{"formula": "ZrTa2Tc3", "sg": "P4/mmm", "xc": "r2SCAN", "energy above the ground-state hull [meV/atom]": 0.0, "cohesive energy [eV/atom]": 7.26, "N(E_F) [per eV per atom]": 0.46, "bare Sommerfeld coefficient [mJ/(mol K²)]": 6.54, "crystallographic density D_x [g/cm^3]": 12.56, "heat of formation with spin-orbit effects included [eV/atom]": -0.536}
{"formula": "CaCo2As2", "sg": "P-3m1, #164", "xc": "PBEsol+DMFT", "linear specific heat coefficient γ [mJ/(mol K²)]": 14.430}